DFT results

Formula & Symmetry & Theory & Result \\
\hline
triclinic Au$_3$AlO$_4$ (gold aluminum oxide) & No. 2 & r2SCAN meta-GGA & unit cell volume 310.6 Å³; number of formula units Z 3 \\
tetragonal W-Pd-Ga compound WPd$_6$Ga & No. 123 & DFT (PBEsol) & cell volume V (Z = 1) 116.0 Å³ \\
orthorhombic CaAs$_2$ (calcium arsenide) & No. 62 & PET-OMAD-S (machine-learned potential) & volume of the unit cell 265.0 Å³; number of formula units Z 4 \\
Ta5Ru & Cmmm & HISS & volume of the unit cell (Z = 2) 205.1 Å³ \\
monoclinic ordered Zr$_{0.25}$Ti$_{0.75}$O$_2$ & No. 13 & r2SCAN meta-GGA & conventional cell volume (24 atoms) 251.8 Å³ \\
monoclinic Fe$_2$As$_2$O$_7$ & No. 12 & DFT (PBEsol) & unit cell volume (Z = 2) 262.5 Å³ \\
orthorhombic Ag$_2$BeCl$_6$ (silver beryllium chloride) & No. 21 & r2SCAN+rVV10 & volume of the unit cell (18 atoms) 400.5 Å³ \\
CaRh6P4 & P-6m2 & DFT (PBE) & conventional cell volume (Z = 1) 157.7 Å³; volume per atom 14.34 Å³ \\